First-principles data

With r2SCAN meta-GGA, we obtain for a neutral vacant Y site in Y4TiSi2O9F6 (space group No. 63) (8g site at (0.13, 0.21, 0.25), under Y-rich conditions) a defect formation energy without geometry optimisation of 18.55 eV and a total magnetic moment change ΔM of 1 Bohr magnetons.

With r2SCAN meta-GGA, we obtain for a neutral vacant Si site in BaMgSi (space group No. 129) (in the silicon-rich limit) a defect formation energy without geometry optimisation of 2.38 eV.

With r2SCAN meta-GGA, we obtain for a neutral vacant O site in Sr2Bi2O5 (space group No. 62) (4c position, (x, y, z) = (0.26, 0.25, 0.63), oxygen-rich environment) a defect formation energy without geometry optimisation of 3.44 eV and a total magnetic moment change ΔM of 0.0 Bohr magnetons.

With r2SCAN meta-GGA, we obtain for a neutral O vacancy in SrRuO3 (space group I4/mcm) (site 4a at 0 0 0.25, O-rich) a defect formation energy without geometry optimisation of 4.25 eV and a total magnetic moment change ΔM of 1.9 Bohr magnetons.

Calculations on a neutral Zn vacancy in Zn2SeS (space group R3m) (site 3a at 0 0 0, Zn-rich) with r2SCAN meta-GGA yield a defect formation energy without geometry optimisation of 4.02 eV.